Simulation summary

Ba2 Bi2 Sr1 (Ibam, no. 72) / r2SCAN+rVV10 / band gap pressure coefficient: 50.1 meV/GPa / calculated change in band gap per unit volumetric strain: -1.25 eV / calculated volume deformation potential of the minimum direct band gap: 2.21 eV / bulk modulus: 25.0 GPa
B2 Ce1 F1 O4 (Pbca, no. 61) / r2SCAN+U / band gap pressure coefficient: -8.7 meV/GPa / calculated change in band gap per unit volumetric strain: 0.74 eV / calculated volume deformation potential of the minimum direct band gap: 0.67 eV / d ln M/d ln V: 0.03 / bulk modulus: 85.2 GPa
Al1 F6 La1 (Fm3̄m, no. 225) / r2SCAN / band gap pressure coefficient: 105 meV/GPa / calculated change in band gap per unit volumetric strain: -9.14 eV / calculated volume deformation potential of the minimum direct band gap: -9.14 eV / bulk modulus: 86.9 GPa
Cl6 Ga4 H1 (Pmn2₁, no. 31) / r2SCAN+rVV10 / band gap pressure coefficient: -138 meV/GPa / calculated change in band gap per unit volumetric strain: 2.29 eV / calculated volume deformation potential of the minimum direct band gap: 2.18 eV / bulk modulus: 16.6 GPa
rubidium calcium tantalate (RbCa₂Ta₃O₁₀) (P4/mmm, no. 123) / r2SCAN / band gap pressure coefficient: 1.0 meV/GPa / calculated change in band gap per unit volumetric strain: -0.10 eV / bulk modulus: 94.6 GPa
C₆H₅IN₂O₂ (P1̄, no. 2) / r2SCAN+rVV10 / band gap pressure coefficient: -136 meV/GPa / calculated change in band gap per unit volumetric strain: 1.86 eV / calculated volume deformation potential of the minimum direct band gap: 1.67 eV / bulk modulus: 13.7 GPa
calcium metagermanate (CaGeO₃) (P1̄, no. 2) / r2SCAN / band gap pressure coefficient: 43.9 meV/GPa / calculated change in band gap per unit volumetric strain: -3.13 eV / calculated volume deformation potential of the minimum direct band gap: -2.49 eV / bulk modulus: 71.4 GPa [observed: bulk modulus 82 GPa (wollastonite)]
C₅H₅BrN₂ (P2₁/c, no. 14) / r2SCAN+rVV10 / band gap pressure coefficient: -87.9 meV/GPa / calculated change in band gap per unit volumetric strain: 1.03 eV / calculated volume deformation potential of the minimum direct band gap: 0.70 eV / bulk modulus: 11.7 GPa